According to Boltzmann transport at a constant relaxation time (r2SCAN's bands fitted to HSE06's, with spin-orbit coupling), Cs$_{4}$AuCl$_{3}$ (Im$\bar{3}$m, cubic) (temperature: 600, bands: hse06, doping: 21) has a p-type Seebeck coefficient S (CRTA, p = 10²¹ cm⁻³, T = 600 K) of 69 uV/K, a conductivity effective mass m*$_{c}$ at 600 K for a hole concentration of 10²¹ cm⁻³ of 1.39 mₑ, a N$_{v}$*K* (p = 10²¹ cm⁻³, T = 600 K) of 0.8, a (S²σ)_max for hole doping (CRTA, τ = 10 fs, T = 600 K) of 8.7 μW/(cm K²), a (S²σ)_max for hole doping along the highest-PF axis (CRTA, τ = 10 fs, T = 600 K) of 8.7 μW/(cm K²) and a peak σS² along the most favourable axis relative to σS² along the least favourable axis at equal p-type doping (600 K) of 1.0.